PoSeS in Cm; r2SCAN+D4; unit cell volume (Z = 2) 171.1 Å³
Zr<sub>4</sub>Fe<sub>2</sub>Pt<sub>2</sub>Sb<sub>3</sub>As in C2; MACE-MPA-0 (machine-learned potential); cell volume 472.0 Å³; number of formula units Z 2
BaPtWO<sub>6</sub> in P312; PBEsol; conventional cell volume (Z = 1) 136.7 Å³; volume per atom 15.18 Å³
Cs<sub>3</sub>CuHg<sub>2</sub>F<sub>9</sub> in C2/m; r2SCAN+U; unit-cell volume 531.9 Å³; number of formula units Z 2; volume per atom 17.73 Å³
KMnPO<sub>4</sub> in P-1; r2SCAN+U; cell volume V 419.2 Å³; number of formula units Z 4
SrAu<sub>2</sub>Si<sub>2</sub> in I4/mmm; PET-OMAD-S (machine-learned potential); volume of the unit cell 193.7 Å³; number of atoms in the cell 10
Si-III; PBEsol; unit cell volume (16 atoms) 288.1 Å³; volume per atom 18.01 Å³
Ge7Si in Amm2; PBEsol; volume of the unit cell (16 atoms) 361.2 Å³
MgCdHgTe3 in P3m1; PBEsol; cell volume (Z = 1) 204.4 Å³
Rh<sub>7</sub>Ir<sub>2</sub>Au in P4/mmm; r²SCAN; volume of the conventional unit cell 142.0 Å³; number of atoms in the cell 10
Fe<sub>2</sub>VO<sub>4</sub> in C2/m; r2SCAN+U; cell volume V (28 atoms) 303.8 Å³
B1 LaSe; MS2; unit cell volume 222.6 Å³; number of formula units Z 4
CaNi<sub>2</sub>PtAl<sub>2</sub> in Cmmm; r2SCAN+rVV10; cell volume (12 atoms) 186.4 Å³
Ag<sub>2</sub>CuNTe<sub>4</sub> in P-42<sub>1</sub>m; r²SCAN; cell volume V (Z = 2) 409.1 Å³
Sr<sub>4</sub>Hf<sub>3</sub>O<sub>10</sub> in Cmce; r2SCANh; cell volume V 1063 Å³; number of formula units Z 4
Hg<sub>3</sub>ZnS<sub>4</sub> in P-43m; PET-OMAD-S (machine-learned potential); cell volume V 188.9 Å³; number of formula units Z 1
T′-phase La<sub>2</sub>CuO<sub>4</sub>; PBEsol; cell volume (14 atoms) 196.1 Å³
SrRhSn in P4/nmm; r2SCAN+D3(BJ)-ATM; cell volume V (Z = 2) 152.8 Å³
cubic K<sub>2</sub>ReCl<sub>6</sub>; SevenNet-0 (machine-learned potential) (remark: not the ground state); cell volume V 1029 Å³; number of formula units Z 4; volume per atom 28.58 Å³
Zn2W3O8 in P63mc; r²SCAN; unit cell volume 288.3 Å³; number of formula units Z 2
MgZnS<sub>2</sub> in I-42d; PBE; unit cell volume 345.9 Å³; number of atoms in the cell 16
BaGeO<sub>3</sub> in P-1; r2SCAN+rVV10; unit cell volume 513.0 Å³; number of atoms in the cell 30
InS in C2/m; PBEsol+D3(BJ); unit cell volume (8 atoms) 200.7 Å³; volume per atom 25.08 Å³
Nb<sub>3</sub>GaN in Cmcm; PET-OMat-S (machine-learned potential); unit-cell volume 298.1 Å³; number of formula units Z 4
Ba<sub>2</sub>AlTaO<sub>6</sub> in P4/mmm; PBEsol; volume of the unit cell 127.1 Å³; number of atoms in the cell 10
Cu<sub>2</sub>TeI<sub>2</sub>Br<sub>4</sub> in P-1; rVV10; conventional cell volume (9 atoms) 280.2 Å³
Fe<sub>2</sub>VAl in Fm-3m; r²SCAN; cell volume 180.6 Å³; number of atoms in the cell 16
Sr<sub>4</sub>Rh<sub>3</sub>P in Pmm2; HSE06; cell volume V (8 atoms) 216.4 Å³
AgTlI2 in I4/mcm; PET-MAD-S 1.6 (machine-learned potential); unit cell volume 549.9 Å³; number of atoms in the cell 16
Cd<sub>2</sub>SnPbP<sub>3</sub>Sb in P1; PET-MAD-S 1.6 (machine-learned potential); cell volume V (Z = 1) 226.4 Å³; volume per atom 28.30 Å³
KCuCl<sub>2</sub> in P4/mmm; PW91; volume of the unit cell 97.82 Å³; number of formula units Z 1; volume per atom 24.45 Å³
SrNi<sub>2</sub>Al<sub>9</sub> in P6/mmm; r²SCAN; volume of the unit cell 210.0 Å³; number of formula units Z 1